{"compound": "Y3Zn3Al8", "space_group": "Immm", "method": "r2SCAN", "occupation n_4d per Y atom": 2.5, "barycentre of the filled part of the Y 4d band referenced to the Fermi energy [eV]": -2.21, "occupation n_3d per Zn atom": 9.9, "barycentre of the filled part of the Zn 3d band referenced to the Fermi energy [eV]": -7.91, "occupation n_3p per Al atom": 2.4, "barycentre of the filled part of the Al 3p band referenced to the Fermi energy [eV]": -3.49}
{"compound": "intermetallic Nb14VMo", "space_group": "P4/mmm, #123", "method": "r2SCAN", "modulus of rigidity (G) [GPa]": 30.6, "elastic modulus (E) [GPa]": 86.6, "Poisson ratio": 0.42, "crystallographic density Dx [g/cm³]": 8.51, "bulk modulus (K) [GPa]": 174, "A^U": 2.5}
{"compound": "Li3La2V4O12 (lithium lanthanum vanadium oxide)", "space_group": "Cmmm, #65", "system": "(100) facet", "method": "r2SCAN", "electron work function [eV]": 2.42}
{"compound": "Sr2BiZnO5 (strontium bismuth zinc oxide)", "space_group": "Cmc21, #36", "method": "HSE06", "calculated Eg [eV]": 0.00}
{"compound": "intermetallic Ir2TiAl", "space_group": "I4/mmm, #139", "method": "r2SCAN", "remark": "metallic, and in good metals electrons carry most of the heat", "electronic part of the thermal conductivity at room temperature derived from the electrical resistivity via the W–F law [W/mK]": 24, "K/G": 1.90, "longitudinal speed of sound [km/s]": 5.65, "transverse sound velocity [km/s]": 3.14, "average sound velocity [km/s]": 3.50, "θD [K]": 430, "lower limit of lattice thermal conductivity [W/mK]": 1.1}
{"compound": "TlSr2NdCu2O7", "space_group": "Pmm2, #25", "method": "r2SCAN", "me* [m_0]": 1.00}
{"compound": "HgBrF5", "space_group": "C2/c, #15", "method": "r2SCAN+rVV10", "energy above the hull (EAH) [meV atom⁻¹]": 35, "cohesive energy (E_coh) [eV/atom]": 2.18, "crystallographic density Dx [g/cm³]": 6.49, "heat of formation with spin-orbit effects included [eV/atom]": -1.216}
{"compound": "intermetallic Sr2Ni3CuSn4", "space_group": "P-4m2, #115", "method": "r2SCAN", "mean Bader effective charge QB of Sr [e]": 1.38, "mean Bader effective charge QB of Ni [e]": -0.58, "mean Bader effective charge QB of Cu [e]": -0.35, "mean Bader effective charge QB of Sn [e]": -0.17}
{"compound": "Sr2LaAlGe2O9", "space_group": "C2/c, #15", "method": "r2SCAN", "crystallographic density Dx [g/cm³]": 4.44, "energy relative to competing phases [meV atom⁻¹]": 37, "cohesive energy (E_coh) [eV/atom]": 5.82}
{"compound": "ScAl3N4", "space_group": "Cm", "method": "r2SCAN", "constant-volume specific heat capacity at 298 K [J/g·K]": 0.704}
{"compound": "intermetallic Y5Co2Au", "space_group": "I4/mcm, #140", "method": "r2SCAN", "crystallographic density Dx [g/cm³]": 6.60}
{"compound": "Pd6In2SnSb", "space_group": "P-6m2", "method": "HSE06", "remark": "doubtful: it includes the strain energy of another functional's geometry", "enthalpy of formation [eV/atom]": -0.59}